DFT results

1. Cd3Zr2O7 (space group Cmc2_1, No. 36): r²SCAN+rVV10 volume of the conventional unit cell (48 atoms) 622.6 Å³
2. Sr2SiS4 (space group P2_1, No. 4): r²SCANh volume of the conventional unit cell 345.7 Å³, number of formula units Z 2